Calculated properties

| Crystal | Symmetry | Case | Method | Result |
|---|---|---|---|---|
| monoclinic zirconium oxide | - | carbon substituting for oxygen adjacent to niobium substituting for zirconium | r²SCAN | E_rel (lowest found at r = 3.88 Å, q = -1, zero at the nearest pair) 0.97 eV; E_rel (lowest found at r = 4.05 Å, q = -1, zero at the nearest pair) 1.01 eV; E_rel (lowest found at r = 4.27 Å, q = -1, zero at the nearest pair) 1.01 eV; E_rel (lowest found at r = 4.4 Å, q = -1, zero at the nearest pair) 1.06 eV; E_rel (lowest found at r = 4.47 Å, q = -1, zero at the nearest pair) 0.99 eV; E_rel (lowest found at r = 4.52 Å, q = -1, zero at the nearest pair) 0.86 eV |
| rutile stannic oxide | P4_2/mnm, #136 | aluminum substituting for tin adjacent to aluminum substituting for tin | r²SCAN | E_rel (lowest found at r = 4.76 Å, q = -2, zero at the nearest pair) -0.21 eV |